TaRuCoZn (F-43m)
functional: DFT (PBEsol)
cell volume V (Z = 4): 214.5 Å³

HfNb4 (R-3m)
functional: r2SCAN+SOC
volume of the unit cell (hexagonal axes): 280.9 Å³
number of formula units Z: 3